Computed values

[PBEsol] intermetallic ScHfIr4 in F-43m: conventional cell volume = 392.1 Å³, number of formula units Z = 4
[PBEsol] GeNScTi in P-3m1: conventional cell volume (Z = 2) = 109.5 Å³
[r2SCAN+rVV10] GeSeY2 in I4_1/amd: unit-cell volume = 393.9 Å³, number of atoms in the cell = 16
[r²SCAN] magnesium difluoride (MgF2) in Pbcn: unit cell volume = 127.0 Å³, number of atoms in the cell = 12
[r²SCAN] L21 Au2InMn: unit-cell volume = 288.0 Å³, number of atoms in the cell = 16, volume per atom = 18.00 Å³
[r2SCAN+rVV10] Ge2Ni4Si2Zr3 in Immm: unit cell volume = 317.1 Å³, number of formula units Z = 2
[r²SCAN] Mn3TiN3 in P4/nmm: unit cell volume (Z = 2) = 143.8 Å³, volume per atom = 10.27 Å³
[r2SCAN+rVV10] potassium niobium telluride (KNbTe2) in P6_3/mmc: cell volume (Z = 2) = 223.4 Å³